Calculated properties

Calculations on substitutional Cr on the Y site in tetragonal YPS4 (yttrium thiophosphate) (I4_1/acd, tetragonal) (8a site at x = 0, y = 0.25, z = 0.38, growth conditions giving the lowest defect formation energy) with r²SCAN with HSE06 band edges (remark: further charges may be stable) yield a ΔE_f(q = -2) with the Fermi energy at the VBM of 6.38 eV and a ΔE_f(q = -3) with the Fermi energy at the VBM of 9.51 eV.

With r²SCAN+rVV10, we obtain for glassy (CaO)0.491(Al2O3)0.227(SiO2)0.282 (remark: a learned potential made the glass) a dielectric constant (electronic part) of 2.79 and an ε_static of 10.2.

Calculations on tetragonal Ga2AsP (100) [zincblende (110)] covered by cubic GaP (110) with r²SCAN+rVV10 yield a separation work of 2.07 J/m2, a shortest interfacial contact distance of 2.35 Å and an interface dipole of 0.03 eV.

Calculations on Y2Ni3RhP4 (P-4m2) with DFT-r2SCAN yield an EFG tensor eigenvalue V_zz for Y of 0.80 ×10²¹ V/m², an EFG asymmetry (Y) of 0.98, an EFG tensor eigenvalue V_zz for Rh of -3.42 ×10²¹ V/m² and an EFG asymmetry (Rh) of 0.00.

With r²SCAN+rVV10, we obtain for orthorhombic ZnN6O14 (Fdd2, orthorhombic) a V/N of 12 A^3/atom.

With DFT-r2SCAN, we obtain for hexagonal La2Au3Zn6 (P-62m, hexagonal) an ε_1 at 633 nm of -12 and an imaginary part of the relative permittivity at 633 nm of 19.

Calculations on monoclinic C5H6OS (P2_1/c, monoclinic) with r²SCAN with spin–orbit coupling yield a spin-orbit-induced spin splitting in the valence band of 0.00 meV, a valence-band spin-splitting coefficient α of 0.00 eV Å, a spin-splitting energy ΔE (CB) of 0.00 meV and a SOC-induced spin-splitting parameter α (conduction band) of 0.00 eV Å.

Calculations on K2Rh2Se3S (Cm) with DFT-HSE06 yield a compression modulus of 62 GPa.